{"formula": "hafnium disulfide", "sg": "Fm-3m", "xc": "GGA-PBE", "unit cell volume [Å³]": 240.9, "number of atoms in the cell": 12}